Calculated properties

| Formula | Space group | Case | Functional | Remark | Result |
|---|---|---|---|---|---|
| calcium monophosphide | P63/mmc, #194 | - | r²SCAN | - | theoretical smallest direct gap 0.70 eV |
| HfNi2Se3 | P21/m, #11 | - | r2SCAN+rVV10 | - | NN Ni–Se separation 2.37 angstrom; NN Hf–Se separation 2.56 angstrom |
| Fe3MnTi2 | R-3m, #166 | - | r²SCAN | - | partial DOS of Ti 3d states at E_F per eV and Ti atom 0.34; partial DOS of Mn 3d states at E_F per eV and Mn atom 0.30; partial DOS of Fe 3d states at E_F per eV and Fe atom 0.32 |
| M'-yttrium tantalate | - | - | r²SCAN | - | heat capacity per unit mass at 300 K 0.344 J/g·K |
| ordered Hf0.5Zr0.5O2(101) slab | I41md, #109 | terminated by 2 O over 2 O and HfZr3, from the bulk band edges | r²SCAN | - | conduction band minimum below the vacuum level 2.69 eV |
| GeMn2Rh | P4/mmm, #123 | - | GGA-PBEsol | - | c12 187.7 GPa; c13 148.2 GPa; c33 305.1 GPa; c44 115.6 GPa; largest atomic spin magnetic moment 2.509 Bohr magnetons; VRH Poisson's ratio 0.311 |
| Be3Te4Zn(110) slab | I-42m, #121 | - | r2SCAN+rVV10 | - | surface formation energy 0.54 J m⁻² |
| Lu2MoO6(101) slab | I-42m, #121 | thickness t = 11.6 Å | WC | - | theoretical direct gap E_g,dir 3.314 eV |
| Ba2O5Y2 | P4/mmm, #123 | electron carriers | HSE06+SOC | - | thermoelectric power (TEP) at 600 K with doping of 1e+18 per cubic centimetre -543 uV/K; thermoelectric power (TEP) at 600 K with doping of 1e+19 per cubic centimetre -347 uV/K; thermoelectric power (TEP) at 600 K with doping of 1e+20 per cubic centimetre -163 uV/K; thermoelectric power (TEP) at 600 K with doping of 1e+21 per cubic centimetre -53 uV/K |
| Rb4BeO3 | P-1 | - | r²SCAN | - | 24 component of the elastic stiffness tensor in Voigt notation 10.8 GPa; 25 component of the elastic stiffness tensor in Voigt notation 0.5 GPa; 26 component of the elastic stiffness tensor in Voigt notation -1.6 GPa; 34 component of the elastic stiffness tensor in Voigt notation -0.3 GPa; 35 component of the elastic stiffness tensor in Voigt notation -0.4 GPa; 36 component of the elastic stiffness tensor in Voigt notation -4.9 GPa |
| Co6MoV | P4/mmm, #123 | - | r²SCAN | - | resistivity–mean free path product along the worst axis 17.9 ×10⁻¹⁶ Ω m²; transport spin polarization P_t -37 % |
| L21 InPd2Sc | - | - | PBEsol+DMFT | - | maximum PM-phase persistent d-shell moment 0.015 Bohr magnetons; maximum equal-time d-shell moment 0.712 Bohr magnetons; quasiparticle mass enhancement factor m*/m_b 1.010 |
| ordered MoSe0.5S1.5 | P3m1, #156 | Vac_Se defect | r2SCAN+rVV10 with HSE06 band edges | - | acceptor level (0/-) above E_v 1.04 eV; acceptor level (0/-) below E_c 0.13 eV |
| Ca3Ga4Ni2 | C2/m, #12 | - | r²SCAN | - | enthalpy of formation -0.46 eV per atom |
| Ag2IrY3 | Cmmm, #65 | - | r²SCAN | - | L* (CIELAB colour) 72; a* 5; CIE 1976 b* coordinate 9; colour coordinate C* (CIELAB) 10 |
| ordered K0.25Na0.75O2 | C2/m, #12 | - | r2SCANh | - | volume per atom 14.2 Å^3/atom |
| ZnSnO3 glass | - | - | r2SCAN+rVV10 | a learned potential made the glass; this method failed its lab check; its conductivities tend to be low | harmonic (Allen-Feldman) thermal conductivity at 600 K 0.947 W/(m·K) |
| BaAg2Sn2 | I4/mmm | - | r²SCAN | - | dω/dP of the highest-frequency phonon 6.2 cm-1/GPa; mode Grüneisen parameter of the highest-frequency phonon 2.20; lowest mode Grüneisen constant from 50 cm-1 upwards 2.0; K 54 GPa |
| GeMnY | Pnma, #62 | - | r²SCAN | - | average Bader volume of Y 16.3 Å3; average Bader volume of Mn 16.9 Å3; average Bader volume of Ge 26.8 Å3 |
| LaPdTe | P-6m2, #187 | - | PET-OMat-S (machine-learned potential) | - | VRH shear modulus G 32.64 GPa; Hill-averaged Young's modulus 85.74 GPa; c11 136.9 GPa; c12 81.34 GPa; c13 45.12 GPa; c33 97.01 GPa |
| IrNb(001) slab | Pmma, #51 | terminated by Nb over 2 Ir | r²SCAN | - | E_vac − E_F 4.32 eV |
| I41/a SrZnF4(101) on I-42d CuGaSe2(101) | - | - | r2SCAN+rVV10 with HSE06 band edges | - | valence band lineup (film measured from the substrate) -4.14 eV; conduction band lineup (film measured from the substrate) 2.15 eV |
| zinc tin silicon indium oxide glass (Zn0.48Sn0.28Si0.18In0.06O1.49) | - | - | r2SCAN+rVV10 | a learned potential made the glass | material density 5.396 g/cm³; modulus of elasticity in tension 94.660 GPa; average cation coordination number 4.795; average nearest-neighbor bond length 1.977 angstrom; formation energy -1.936 eV per atom |
| Re(0001) on top of TaC(001) | - | - | r2SCAN+rVV10 | - | work of separation W_sep 3.70 J m⁻²; adhesion energy W_ad (capped at twice the metal's surface energy) 3.70 J m⁻²; Young contact angle θ_Y 81.1 deg; interface distance d_int 1.64 angstrom |
| SrLa2Ga4 | Immm | - | r²SCAN | metallic, and in good metals electrons carry most of the heat | Pugh ratio (K/G) 1.68; P-wave velocity V_P 3.99 km s⁻¹; transverse speed of sound 2.30 km s⁻¹; v_m 2.56 km s⁻¹; Debye temperature 254 K; minimum lattice thermal conductivity κ_min 0.53 W/(m·K) |
| CTe3Y4 | Cmmm, #65 | - | r2SCAN+rVV10 | - | electric field gradient V_zz at C -0.84 ×10²¹ V/m²; (V_xx − V_yy)/V_zz at the C site 0.07 |
| ordered Ga0.2Al0.8N | Imm2, #44 | - | PET-OMat-S+D3(BJ) (machine-learned potential) | - | lowest optical-branch frequency at the BZ center (negative for an imaginary mode) 158.0 cm⁻¹ |
| CaAg2F8 | I422 | holes | HSE06+SOC | - | peak relaxation-time-normalized power factor at 300 K 9.8 ×10¹⁰ W/(m K² s); peak relaxation-time-normalized power factor at 600 K 21 ×10¹⁰ W/(m K² s); peak relaxation-time-normalized power factor at 900 K 24 ×10¹⁰ W/(m K² s) |
| AuMgSb | F-43m, #216 | - | r²SCAN | - | D_calc 8.40 g/cm³; decomposition energy (negative if stable) -69 meV per atom; energy of cohesion 3.03 eV per atom; density of states at the Fermi energy 0.13 per eV per atom |
| C8H6F3NO | P-1, #2 | - | HSE06 | - | theoretical smallest direct gap 4.46 eV; theoretical fundamental gap including spin–orbit effects 4.46 eV |
| Cd3SSeTe | P3m1, #156 | - | LDA | - | average DOS within approximately ±0.2 eV of the Fermi level 0.220 states/eV per atom |
| Mo3Se8V | P-6m2, #187 | 300 K | r2SCAN+rVV10 | - | phonon frequency below which 50% of the heat is carried for a grain size of 100 nm 84 cm⁻¹; phonon frequency below which 90% of the heat is carried for a grain size of 100 nm 141 cm⁻¹ |